DFT results

Task: estimate the hybrid DFT (HSE06) result for ordered Sn0.25Si0.75 [R-3m] (biaxially strained by +3% in the (0001) plane).
Answer: theoretical bandgap energy 0.55 eV

Q: What does r2SCAN+rVV10 give for α-W (100) grown on LiF (100)?
A: The shortest interatomic distance across the interface is 2.49 angstrom and the interfacial dipole energy is 2.63 eV.

Q: What does DFT (r2SCAN) give for Hf2ZnSi [P2_1/m]?
A: The stiffness coefficient c46 is 23.6 GPa.

Q: What does r2SCAN shifted to the HSE06 gap give for Sr2InRhO6 [P2_1/c]?
A: The theoretical blueshift of the absorption onset from the bandgap is 0.06 eV, the direct-transition absorption onset at α = 10 × 10⁴ cm⁻¹ is 1.61 eV, the 589 nm absorption coefficient due to k-conserving transitions is 18 per μm and the ideal solar cell efficiency for a 0.5 μm thick absorber with direct absorption only is 30.3 %.

Q: What does r2SCAN+rVV10 give for Cs2Hg3Sn2S8 [P-1]?
A: The ΔE_hull is 0.0 meV per atom, the cohesive energy Ec is 3.02 eV per atom, the mass density is 5.19 g/cc and the energy of formation including the spin-orbit interaction is -0.670 eV per atom.
Experimentally, it has a density of 5.207 g/cm³ (triclinic, X-ray).

Q: What does hybrid DFT (HSE06) give for GdFe2 [Fd-3m] (remark: not the ground state)?
A: The N(E) within ~0.2 eV of EF is 0.644 states/eV per atom, the spin polarisation near the Fermi level is -52.90 % and the largest local spin magnetic moment μ_spin is 6.530 μ_B.

Task: estimate the r2SCAN+U result for AgNiGaF6 [P-31c].
Answer: magnetic moment 0.22 μB/atom

Q: What does r2SCAN+rVV10 give for amorphous Hf0.62Nb0.23Sc0.1Zr0.05O2.06 (remark: a learned potential made the glass; this method failed its lab check; its conductivities tend to be low)?
A: The κAF at 600 K is 0.996 W/(m K).

Q: What does DFT (r2SCAN) give for Gd3AlO [Pm-3m]?
A: The real permittivity ε′ at 633 nm is -7.2 and the ε2 at 633 nm is 22.

Q: What does DFT (PBEsol) give for IrPtCuAl3 [Pmm2]?
A: The mean atomic volume is 16.2 Å^3/atom.

Task: estimate the r2SCAN+rVV10 result for NbSi2 (0001) grown on CoSi2 (111).
Answer: work per unit area to separate the interface into two free surfaces 3.06 J m-2, shortest interatomic distance across the interface 2.27 angstrom and contact potential difference -0.99 eV

Q: What does DFT (r2SCAN) give for Gd2Fe17C3 [R-3m]?
A: The mean atomic volume is 12.6 Å^3/atom.

Q: What does r2SCAN+rVV10 shifted to the HSE06 gap give for C12H32O22Yb2 [P-1]?
A: The direct-transition absorption onset at α = 1 × 10⁴ cm⁻¹ is 4.90 eV, the theoretical blueshift of the absorption onset from the bandgap is 0.00 eV, the direct-transition absorption onset at α = 10 × 10⁴ cm⁻¹ is 9.89 eV, the 589 nm absorption coefficient due to k-conserving transitions is 0.00 per μm and the ideal solar cell efficiency for a 0.5 μm thick absorber with direct absorption only is 0.0 %.

Q: What does r2SCAN+U give for Ba2FeGe2O7 [P-421m] (at 300 K)?
A: The lattice contribution to the thermal conductivity parallel to a is 1.5 W/(m K), the b-direction phonon thermal conductivity kph is 1.5 W/(m K) and the phonon thermal conductivity parallel to c is 1.1 W/(m K).

Q: What does r2SCAN+rVV10 give for the (0001) surface plane of CsHg(NO3)Br2 [P6_3/mmc]?
A: The surface electron affinity Eea calculated with a semilocal XC functional is 2.76 eV and the surface IE (semilocal DFT) is 5.98 eV.

Q: What does DFT (r2SCAN) give for cubic promethium(III) oxide (temp. 300 K)?
A: The force from third-order IFCs as % of that from second-order IFCs at classical thermal displacements is 15, the four-phonon scattering as a percentage of all scattering of heat-carrying phonons is 3 and the off-diagonal contribution to lattice thermal conductivity in percent is 7.